orthorhombic ordered MgSe0.75S0.25 (Pmn21), Er_Mg, site multiplicity 4, Wyckoff letter b, coordinates 0.24, 0.67, 0.0
functional: r²SCAN+rVV10 with HSE06 band edges
remark: further charges may be stable
zero phonon line (hole capture at charge 0): 3.45 eV
relaxation energy (hole capture at charge 0): 0.94 eV
mean phonon energy (hole capture at charge 0): 25 meV
lower bound on the Huang Rhys factor (hole capture at charge 0): 36.9
classical barrier to nonradiative capture (hole capture at charge 0): 1.68 eV
emission peak if radiative (hole capture at charge 0): 2.51 eV

rhombohedral NaSnTe2 (R-3m)
functional: r²SCAN+rVV10
density: 5.44 g/cm³
energy above competing phases: 11 meV/atom
cohesive energy: 2.98 eV/atom
states at Fermi level: 0.42 per eV per atom

tetragonal Ta4Nb3Pd (P4/mmm)
functional: DFT-r2SCAN
permittivity at 633 nm (ε1): -8.4
permittivity at 633 nm (ε2): 20

Ni3Sb/AlAs(110)
functional: r²SCAN with HSE06 band edges
remark: this method failed its lab check
electron barrier: 0.84 eV
hole barrier: 1.15 eV

triclinic ordered Ge0.3125Si0.6875 (P1)
functional: r²SCAN+SOC
valence split off energy: 0.13 eV
valence spin splitting: 0.00 meV
conduction spin splitting: 0.00 meV

amorphous Zn64In22Zr14 oxide
functional: r²SCAN+rVV10
remark: a learned potential made the glass; this method failed its lab check; its conductivities tend to be low
Allen-Feldman thermal conductivity (600 K): 0.951 W/(m K)

monoclinic KZnBr3·2H2O (P21/c)
functional: DFT-r2SCAN
elastic constant (C46): 0.4 GPa

tetragonal Re4Al7Ge (P4mm)
functional: DFT-r2SCAN
largest atomic moment: 0.41 μB
magnetisation: 0.16 T
size of the spin polarisation at Fermi level: 60 %
lead of parallel spins over the best other order: 17 meV per magnetic atom